With r2SCAN+rVV10, quasi-harmonic to first order, at constant pressure, with the electrons' part, if any, we obtain for CaTh3N4 (Pm-3m) a C_p(300 K) from r2SCAN of 179.2 J/(mol K). Calculations on LiYS2 (R-3m) with r2SCAN+rVV10, quasi-harmonic to first order, at constant pressure, with the electrons' part, if any yield a C_p(300 K) from r2SCAN of 94.8 J/(mol K).